Computed values

Compound & Space group & Method & Remark & Result \\
\hline
NaTi(CN$_2$)$_2$ & R$\bar{3}$m & r²SCAN & - & cell volume V (hexagonal axes, 24 atoms) 278.2 Å³ \\
BeMn3Te4 & P-4m2 & SevenNet-0 (machine-learned potential) & not the ground state & unit-cell volume 238.6 Å³; number of formula units Z 1 \\
YNiHg & Cmcm & r²SCAN & - & volume of the unit cell (Z = 4) 241.9 Å³ \\
LuNiC$_2$ & Amm2 & r2SCAN+D4 & - & volume of the unit cell 90.56 Å³; number of atoms in the cell 8 \\
InSn & Pm-3m & MACE-MPA-0 (machine-learned potential) & - & cell volume V (Z = 1) 54.70 Å³ \\
Co2Rh4Ir5 & C2/m & r²SCAN & - & unit-cell volume 298.1 Å³; number of atoms in the cell 22 \\
CsCdSbS$_3$ & Ama2 & r²SCAN & - & volume of the conventional unit cell 736.1 Å³; number of formula units Z 4 \\
Ti$_2$NiSi$_6$ & Immm & PBE & - & unit cell volume 277.8 Å³; number of atoms in the cell 18 \\
ordered LaP$_{0.5}$As$_{0.5}$ & R$\bar{3}$m & rMS-RPBEl & - & conventional cell volume (hexagonal axes, 12 atoms) 345.7 Å³; volume per atom 28.81 Å³ \\
InPO4 & I41/amd & PBEsol & - & volume of the unit cell (24 atoms) 265.8 Å³ \\
Li2ZnGeO4 & C2/m & SevenNet-l3i5 (machine-learned potential) & - & unit cell volume 149.7 Å³; number of atoms in the cell 16 \\
CoOsF$_6$ & R$\bar{3}$ & CHGNet 0.3.0 (machine-learned potential) & - & conventional cell volume (hexagonal axes, 24 atoms) 326.0 Å³ \\
CuPt-ordered Ga$_2$PAs & - & WC & - & cell volume (hexagonal axes) 262.0 Å³; number of formula units Z 3; volume per atom 21.83 Å³ \\
ZnIBr & Cc & r2SCAN+rVV10 & - & unit cell volume (Z = 4) 390.4 Å³ \\
C$_{26}$H$_{12}$F$_6$P$_2$S$_4$ & P$\bar{1}$ & PET-MAD-S 1.6+D3(BJ) (machine-learned potential) & - & conventional cell volume 1191 Å³; number of formula units Z 2 \\
ZrAgPdAu & Pmmm & LDA & - & cell volume (Z = 1) 68.07 Å³ \\